Computed values

Task: estimate the DFT-PBE result for GeSi7 [Amm2].
Answer: volume of the conventional unit cell 332.6 Å³ and number of formula units Z 2

Q: What does vdW-DF3-opt2 give for Sb1 Zr1 [Cmcm, orthorhombic]?
A: The volume of the conventional unit cell is 560.4 Å³, the number of formula units Z is 12 and the volume per atom is 23.35 Å³.

Task: estimate the r²SCAN+D4 result for P3O4F5 [Cmc21].
Answer: volume of the conventional unit cell (Z = 4) 776.6 Å³ and volume per atom 16.18 Å³

Task: estimate the DFT-PBE result for Cu1 In2 Ni1 [P4/mmm, tetragonal].
Answer: volume of the conventional unit cell 66.04 Å³ and number of formula units Z 1